Simulation summary

- CoIrRu16 (C2/m): r²SCAN mean distance from Ir to its 12 nearest neighbours 2.684 Å, mean distance from Co to its 12 nearest neighbours 2.650 Å